Calculations on cubic Ba4 Cu3 O9 Sn1 (Pm-3n) with r²SCAN+U yield a maximum integrated spin magnetization within an atomic sphere of 0.57 Bohr magnetons, a splitting between spin-up and spin-down bands averaged over the top 1 eV of filled states of 0.020 eV and an average spin splitting within 1 eV above the conduction band minimum of 0.037 eV.
With PET-OMAD-S (machine-learned potential), we obtain for tetragonal Cu1 O1 Rb1 (I4/mmm) an isotropic average of the lattice thermal conductivity tensor at 300 K of 1.503 W/m-K, a lattice thermal conductivity κ⊥ (normal to c) at 300 K of 1.518 W/m-K, a κL,c(300 K) of 1.475 W/m-K and an orientation-averaged phonon thermal conductivity at 300 K for isotopically pure material of 1.507 W/m-K.
Calculations on monoclinic Li8 S14 V5 (P2_1/m) (double counting: fixed, bands: pbesol, kelvin: 600) with PBEsol+DMFT at 600 K with a fixed double counting yield a spectral weight on magnetic ions normalised to the total at the poorer edge of the DMFT energy gap, assigned 0 if there is no gap or a broad band sets it of 0.00 %.
Calculations on Cs2Li2GeO4 (P-1) with r2SCAN yield an electric field gradient Vzz at Ge of 4.97 ×10²¹ V/m², a quadrupole asymmetry parameter for germanium of 0.98, an absolute value of eQV_zz/h at the germanium nucleus of 23.5 MHz and a highest pure quadrupole resonance frequency of germanium of 3.60 MHz.
Calculations on tetragonal Ba4 Fe2 I5 S4 (I4/m) with r2SCAN (remark: the magnetic order is undecided) yield a largest atomic magnetic moment of 3.22 Bohr magnetons and a magnetization of 0.00 T.
Calculations on rhombohedral Cd4 Hg1 S4 Se1 (R3m) with PBEsol yield a lowest optical-branch frequency at the BZ center (negative for an imaginary mode) of 21.87 cm⁻¹.
Calculations on hexagonal Ca1 Ga2 P2 (P6_3/mmc) (at a temperature of 600 K) with r2SCAN yield a phononic part of the thermal conductivity of 4.6 W/m-K, a kL (no isotope scattering) of 4.7 W/m-K, a lattice thermal conductivity at a grain size of 100 nm of 3.4 W/m-K, a phonon thermal diffusivity Dph of 2.4 mm²/s, a constant-volume volumetric heat capacity ρc_v of 1.93 MJ/(m³ K) and a heat-capacity-weighted relative anharmonic linewidth (% of phonon frequency) of 2.0.
Calculations on V_S in tetragonal Ag1 In1 Mg2 S4 (I-42m) (optimal growth conditions for forming the defect) with r²SCAN with HSE06 band edges (remark: further charges may be stable) yield a formation energy in the +2 charge state with the Fermi level at the valence band maximum of 0.23 eV, a formation energy in the +1 charge state with the Fermi level at the valence band maximum of 1.51 eV and a formation energy in the 0 charge state with the Fermi level at the valence band maximum of 2.37 eV.
With r2SCAN, we obtain for monoclinic P5 Sr1 (P2_1/m) a wavelength of the reflectance dip of 660 nm and a reflectance at the dip minimum of 26 %.
With r2SCAN, we obtain for monoclinic Al2 O7 W2 (C2/m) (pressure: 10 GPa) a density of states within about 0.4 eV of the Fermi energy of 0.066 states/eV per atom.
With mBEEF, we obtain for tetragonal O2 Pb2 Se2 Zr1 (I4/mmm) a volume per atom of 21 Å3/atom.
Calculations on triclinic C11H5N3O4 (P-1) with r²SCAN+rVV10 yield a 2p-projected electron count per C site in the occupied bands of 2.5, a barycentre of the filled part of the C 2p band referenced to the valence band edge Ev of -5.70 eV, a 1s-projected electron count per H site in the occupied bands of 0.6, a barycentre of the filled part of the H 1s band referenced to the valence band edge Ev of -6.24 eV, a 2p-projected electron count per O site in the occupied bands of 4.3 and a barycentre of the filled part of the O 2p band referenced to the valence band edge Ev of -4.64 eV.
With r²SCAN+rVV10, we obtain for orthorhombic As1 La2 Ni1 (Cmcm) a ρλ product along the least favorable axis of 173 ×10⁻¹⁶ Ω m².
Calculations on CaLa4Al5 (P4/mmm) with r2SCAN yield a distance between the nearest calcium and aluminum atoms of 3.18 Å and a distance between the nearest lanthanum and aluminum atoms of 3.30 Å.
Calculations on Fe7Pt6 (R-3m) with r2SCAN yield a net spin moment of 1.7 μB per atom.
Calculations on hexagonal In1 N1 Ti2 (P6_3/mmc) with r²SCAN+SOC yield a density of states within about 0.4 eV of the Fermi energy of 0.512 states/eV per atom.